Computed values

With MACE-MPA-0 (machine-learned potential), we obtain for AgCu3Al8 (C222) a lowest zone-center optical phonon frequency (negative if imaginary) of 65.14 1/cm.

Calculations on GdCuO3 (R-3c) with HSE06 yield a maximum local moment m_max of 6.87 μ_B and a μ_0M of 0.00 T.

Calculations on Pd3S(001)/La2O2S(0001) with r2SCAN+rVV10 yield a closest atomic contact across the interface of 2.06 Å.

Calculations on LaIr2B2N (Fmmm) with r2SCAN+rVV10 yield an average DOS within approximately ±0.4 eV of the Fermi level of 0.174 states/eV per atom.

Calculations on Hf3Pd2Al3 (P-62m) (-3% uniaxial strain along [1-100]) with HSE12s yield a volume per atom of 18.2 Å³ per atom.

Calculations on flinkite (Mn3(AsO4)(OH)4) with r2SCAN+U yield a Néel temperature of 33 K, a mean-field critical temperature of 55 K, a Weiss constant θ of -15 K, a width of the magnon spectrum of 9.1 meV, a max. magnon speed of 1.9 km s⁻¹ and a spin-wave velocity along the slowest direction of 0.94 km s⁻¹.

With r2SCAN, we obtain for Li8TcO6 (R-3) an effective mass of electrons of 7.60 mₑ.

Calculations on the (10-11) LaMg2Ni9 surface (R-3m) (terminated by La over Ni and, on the other side, terminated by Ni over Mg) with r2SCAN yield an average surface energy of 1.76 J m-2 and a tensile surface stress averaged over both faces and all in-plane directions of 1.8 N/m.